Calculated properties

We ran r²SCAN+rVV10 on Rb2GeAs2Se6 [#147] and found that its hole mass (in the ab plane) is 0.68 m_e and its hole mass (along c) is 29 m_e. We ran r²SCAN+rVV10 on Na3Tl3CaCl8 [R-3m] and found that its hole mass (in the ab plane) is 2.8 m_e and its hole mass (along c) is 0.46 m_e. We ran r²SCAN on Gd2O2Te [#139] and found that its hole mass (in the ab plane) is 0.35 m_e and its hole mass (along c) is 4.3 m_e. When C14H18N4 [#7] is calculated with r²SCAN+rVV10, the hole mass (along c) is 5.7 m_e, the hole mass (along b) is 16 m_e and the hole mass (normal to the bc plane) is 22 m_e. When PuULi2N4 [#119] is calculated with r²SCAN, the hole mass (in the ab plane) is 1.4 m_e and the hole mass (along c) is 38 m_e. We ran r²SCAN on LiAc(SO4)2 [P-3m1] and found that its hole mass (in the ab plane) is 1.4 m_e. We ran r²SCAN on LiMnIO6 [P312] and found that its hole mass (in the ab plane) is 3.2 m_e and its hole mass (along c) is 2.3 m_e. When SnBaSeS [#186] is calculated with r²SCAN+rVV10, the hole mass (in the ab plane) is 0.23 m_e and the hole mass (along c) is 0.21 m_e. We ran r²SCAN on Ca4SbAsO [#107] and found that its hole mass (in the ab plane) is 0.33 m_e and its hole mass (along c) is 1.6 m_e. We ran r²SCAN+rVV10 on Sn2ScNaCl8 [#10] and found that its hole mass (at 15° from the normal to the ab plane) is 0.63 m_e, its hole mass (at 15° from a) is 2.4 m_e and its hole mass (along b) is 3.8 m_e. We ran r²SCAN on PrNdO2CN2 [#156] and found that its hole mass (in the ab plane) is 3.6 m_e and its hole mass (along c) is 2.4 m_e. We ran r²SCAN on Hf3Pd4Bi4 [I-42m] and found that its hole mass (in the ab plane) is 0.43 m_e and its hole mass (along c) is 1.3 m_e. When NbBa2N3 [#15] is calculated with r²SCAN, the hole mass (at 30° from a) is 2.0 m_e, the hole mass (at 30° from the normal to the ab plane) is 3.3 m_e and the hole mass (along b) is 6.1 m_e. We ran r²SCAN+rVV10 on MoP2O8 [P21212] and found that its hole mass (along b) is 37 m_e. We ran r²SCAN+rVV10 on BeCdTe2 [#26] and found that its hole mass (along a) is 0.20 m_e, its hole mass (along c) is 1.3 m_e and its hole mass (along b) is 1.4 m_e. When PuLa3Cs4O8 [#166] is calculated with r²SCAN, the hole mass (along c) is 27 m_e.